DFT results

MgMn<sub>2</sub>As<sub>2</sub> (P-3m1) by r2SCAN+rVV10 → hole mass in the heaviest direction 1.72 mₑ, holes' distance to the next band at their edge 0.19 eV, electrons' least distance to the next band, among the states near their edge 0.09 eV, holes' least distance to the next band, among the states near their edge 0.09 eV
Cu2HgSiSe4 (I-42m) by DFT-r2SCAN → hole mass in the heaviest direction 0.78 mₑ, holes' distance to the next band at their edge 0.02 eV, electrons' least distance to the next band, among the states near their edge 1.76 eV, holes' least distance to the next band, among the states near their edge 0.00 eV, mean mass of the heavier carrier 0.77 mₑ
CsCd<sub>2</sub>AsI<sub>2</sub> (P-4m2) by r2SCAN+rVV10 (remark: or more) → hole mass in the heaviest direction 50 mₑ
ordered AlSb<sub>0.2</sub>As<sub>0.8</sub> (Imm2) by r2SCAN+rVV10 → hole mass in the heaviest direction 20.64 mₑ, holes' distance to the next band at their edge 0.84 eV, electrons' least distance to the next band, among the states near their edge 0.49 eV, holes' least distance to the next band, among the states near their edge 0.38 eV, distance from the electrons' edge to the other spin's 0.00 eV, distance from the holes' edge to the other spin's 0.00 eV